Calculated properties

We ran DFT (PBEsol) on RuWO$_{5}$ (No. 129) and found that its unit cell volume (Z = 2) is 290.4 Å³.
When Sr$_{3}$TaNbO$_{8}$ (No. 160) is calculated with DFT (PBEsol), the unit cell volume (hexagonal axes, 39 atoms) is 605.1 Å³.